Task: estimate the DFT (r2SCAN) result for La<sub>3</sub>Co<sub>2</sub>C<sub>3</sub> (space group Cm).
Answer: density ρ 6.59 g/cc, formation energy with respect to competing phases 108 meV/atom, cohesion energy 5.65 eV atom⁻¹ and electronic density of states at the Fermi level N(E<sub>F</sub>) 0.51 per eV per atom

Q: What does DFT (r2SCAN) give for a (010) slab of Ti<sub>2</sub>BC (space group Cmcm)?
A: The γ<sub>surf</sub> is 2.27 J m⁻².

Q: What does r²SCAN with spin–orbit coupling give for HgAl<sub>2</sub>Te<sub>4</sub> (space group I-4)?
A: The intrinsic σ/τ at 600 K is 1.4e-05 ×10¹⁸ per Ω m s and the intrinsic σ/τ at 900 K is 0.0022 ×10¹⁸ per Ω m s.

Task: estimate the EAM (force field) result for Ta<sub>2</sub>PtAl<sub>3</sub> (space group R-3m) (remark: doubtful: it relaxed to a cell whose proportions differ from the given one's by over 8%; without LO-TO splitting).
Answer: highest phonon wavenumber at q = 0 (without LO–TO splitting) 432 cm^-1

Q: What does DFT (r2SCAN) give for LaGeBO5 (space group P31)?
A: The sum of the elastic compliance constants s<sub>11</sub> and s<sub>12</sub> at 0 K is 4.40 1/TPa, the elastic compliance S<sub>13</sub> at 0 K is -1.67 1/TPa and the elastic compliance S<sub>33</sub> at 0 K is 5.07 1/TPa.

Q: What does DFT (r2SCAN) give for a (112) slab of HfPd<sub>5</sub>Si (space group P4/mmm)?
A: The workfunction is 4.91 eV.

Q: What does hybrid DFT (HSE06) give for MnHfF<sub>6</sub> (space group C2/m)?
A: The computed monolayer energy gap is 6.09 eV.

Q: What does DFT (r2SCAN) give for Ta3Nb (space group Fm-3m) (remark: metallic, and in good metals electrons carry most of the heat)?
A: The electronic thermal conductivity from the Wiedemann–Franz law at 300 K is 46 W/(m·K), the bulk modulus divided by modulus of rigidity is 3.37, the longitudinal acoustic velocity is 4.32 km s⁻¹, the v<sub>t</sub> is 1.99 km s⁻¹, the average speed of sound is 2.24 km s⁻¹, the θ<sub>Debye</sub> is 255 K and the lower limit of lattice thermal conductivity is 0.67 W/(m·K).
Experiment gives Nb0.25Ta0.75 (alloy, Im-3m) a Debye temperature of 260 K.

Q: What does hybrid DFT (HSE06) give for Ti<sub>3</sub>Al<sub>5</sub> (space group P4/mmm)?
A: The formation energy is -0.33 eV atom⁻¹.

Q: What does DFT-PBEsol give for ScZrPSe (space group R3m)?
A: The lowest zone-center optical phonon frequency (negative if imaginary) is 158.7 cm^-1.

Task: estimate the SevenNet-0 (machine-learned potential) result for Y<sub>4</sub>CoCuS<sub>2</sub> (space group Amm2) (+1.5% biaxial strain in the (001) plane).
Answer: volume 21.5 Å³/atom

Task: estimate the DFT (r2SCAN) result for Hf<sub>3</sub>RuZn<sub>2</sub> (space group P4/mmm).
Answer: elastic constant C<sub>11</sub> 240 GPa, elastic constant C<sub>12</sub> 106 GPa, elastic constant C<sub>13</sub> 116 GPa, elastic constant C<sub>33</sub> 184 GPa, elastic constant C<sub>44</sub> 84.7 GPa and elastic constant C<sub>66</sub> 92.0 GPa

Task: estimate the DFT (r2SCAN) result for CrCo<sub>2</sub> (space group Cmcm).
Answer: unscreened plasma frequency 2.10 eV, r.m.s. Fermi speed 1.69 ×10⁵ m/s, resistivity–mean free path product (ρλ) 21.4 ×10⁻¹⁶ Ω m², lowest free-carrier plasma energy 1.82 eV, largest intraband plasma frequency 2.41 eV and resistivity × MFP along the best axis 17.2 ×10⁻¹⁶ Ω m²

Task: estimate the r²SCAN with spin–orbit coupling result for WCr<sub>2</sub>Al (space group Imm2).
Answer: MAE density 6.03 MJ/m³ and magnetocrystalline anisotropy energy 1.0 meV per magnetic atom

Q: What does DFT (r2SCAN) give for spinel Cu<sub>2</sub>GeO<sub>4</sub> (space group I4<sub>1</sub>/amd) (at 600 K)?
A: The median v<sub>g</sub> (heat carriers, lowest-κ direction) is 1.8 km s⁻¹ and the τ<sub>median</sub> of heat carriers along the axis of smallest κ is 10 ps.

Task: estimate the DFT-PBEsol result for the (100) surface of Ti6MoCu (space group I4/mmm) (6.4 Å film).
Answer: computed E<sub>gap</sub> 0.00 eV